Computed values

Within r2SCAN shifted to the HSE06 gap+SOC, ordered ZnTe₀.₂₅Se₀.₇₅ [#160] is found to have a calculated onset above band gap of 0.74 eV, an onset of direct absorption at 10 per μm of 3.60 eV, a direct absorption at 589 nm of 1.9 per μm and an efficiency of an ideal solar cell 0.5 μm thick by direct absorption of 16.3 %.